| Compound | Symmetry | System | Method | Result | measured |
|---|---|---|---|---|---|
| MoIrCo2 | P4/mmm, tetragonal | - | PBE | frequency of the lowest Γ-point optical mode (negative values denote imaginary frequencies) 114.6 cm-1 | - |
| 2H delafossite copper indium oxide | - | P = 2 GPa | PBEsol | frequency of the lowest Γ-point optical mode (negative values denote imaginary frequencies) 34.25 cm-1; Tr(κ_L)/3 at 300 K 26.36 W/m·K; κ_L perpendicular to c at 300 K 23.54 W/m·K; c-axis component of the lattice thermal conductivity tensor at 300 K 32.00 W/m·K; orientation-averaged phonon thermal conductivity at 300 K for isotopically pure material 26.89 W/m·K | - |
| cubic cadmium sulphide | F-43m, cubic | (001) biaxial strain, ε = -1.2% | PBEsol | frequency of the lowest Γ-point optical mode (negative values denote imaginary frequencies) 235.1 cm-1; Tr(κ_L)/3 at 300 K 14.83 W/m·K; κ_L perpendicular to c at 300 K 14.56 W/m·K; c-axis component of the lattice thermal conductivity tensor at 300 K 15.37 W/m·K; orientation-averaged phonon thermal conductivity at 300 K for isotopically pure material 15.67 W/m·K | unstrained CdS (P63mc): thermal conductivity 20 W/(m K) (300 K, approximate); unstrained CdS (greenockite, P63mc): thermal conductivity 14 W/(m K) (in the basal plane); unstrained CdS (wurtzite, P63mc): thermal conductivity 0.2 W/(cm K) (along c) |
| rock-salt niobium monocarbide | Fm-3m, cubic | [110] axis strained by +2.4%, remaining dimensions unchanged | MEAM (force field) | frequency of the lowest Γ-point optical mode (negative values denote imaginary frequencies) 502.4 cm-1 | - |
| zinc-blende SiGe | F-43m | -2.4% biaxial strain in the (001) plane, other dimensions held | PBEsol | frequency of the lowest Γ-point optical mode (negative values denote imaginary frequencies) 428.8 cm-1 | - |
| MoRu2Al | Fm-3m, cubic | - | r²SCAN | frequency of the lowest Γ-point optical mode (negative values denote imaginary frequencies) 158.5 cm-1 | - |
| MgZn2Te3 | I-4m2, tetragonal | - | PBEsol | frequency of the lowest Γ-point optical mode (negative values denote imaginary frequencies) 27.97 cm-1; Tr(κ_L)/3 at 300 K 10.85 W/m·K; κ_L perpendicular to c at 300 K 12.51 W/m·K; orientation-averaged phonon thermal conductivity at 300 K for isotopically pure material 11.18 W/m·K | - |
| Ti2Mo2CN | I-4m2, tetragonal | - | MACE-MPA-0 (machine-learned potential) | frequency of the lowest Γ-point optical mode (negative values denote imaginary frequencies) 100.3 cm-1 | - |